[r²SCAN] cubic SrRhTl3 (Pm-3m, no. 221): unit cell volume (5 atoms) = 144.8 Å³
[r²SCAN] Co3Sn4 (R-3m): unit cell volume (hexagonal axes) = 356.6 Å³, number of formula units Z = 3, volume per atom = 16.98 Å³
[MACE-MPA-0+D3(BJ) (machine-learned potential)] BiAsSTe2 (R3m): unit cell volume (hexagonal axes) = 431.5 Å³, number of atoms in the cell = 15
[r²SCAN] trigonal BiTiTaO6 (P-31c, no. 163): unit cell volume = 233.3 Å³, number of atoms in the cell = 18
[r²SCAN] 1T-manganese diselenide (P-3m1, no. 164): unit cell volume (3 atoms) = 66.48 Å³, volume per atom = 22.16 Å³
[GGA-PBE] monoclinic ZrTiSi2 (P2_1/m, no. 11): unit cell volume = 131.3 Å³, number of formula units Z = 2
[r²SCAN] monoclinic PbGe(AsO4)2 (C2/m, no. 12): unit cell volume (24 atoms) = 319.2 Å³
[MACE-MPA-0 (machine-learned potential)] rhombohedral AgCu6 (R-3m, no. 166): unit cell volume (hexagonal axes, 21 atoms) = 273.9 Å³
[GGA-PBE] rhombohedral Mg2ZrVS6 (R3, no. 146): unit cell volume (hexagonal axes) = 599.2 Å³, number of formula units Z = 3
[r2SCAN+rVV10] GeSiH2Cl6 (Pmc21): unit cell volume = 476.0 Å³, number of formula units Z = 2, volume per atom = 23.80 Å³
[PET-OMat-S (machine-learned potential)] tetragonal Ca2MgAg4Ga3 (P-4m2, no. 115) (remark: doubtful: it relaxed to a cell whose proportions differ from the given one's by over 8%): unit cell volume (10 atoms) = 216.7 Å³
[rVV10] hexagonal CuAl6Si2 (P-62m, no. 189): unit cell volume = 144.7 Å³, number of atoms in the cell = 9, volume per atom = 16.08 Å³
[r²SCAN] orthorhombic In6PAs5 (C222, no. 21): unit cell volume = 672.5 Å³, number of atoms in the cell = 24
[r²SCAN] tetragonal MnFeAl (P4/nmm, no. 129): unit cell volume = 80.34 Å³, number of formula units Z = 2, volume per atom = 13.39 Å³
[r²SCAN] orthorhombic EuPtCd (Pnma, no. 62): unit cell volume = 276.6 Å³, number of atoms in the cell = 12
[r2SCAN+rVV10] hexagonal boron phosphide (P6_3/mmc, no. 194): unit cell volume = 64.53 Å³, number of formula units Z = 2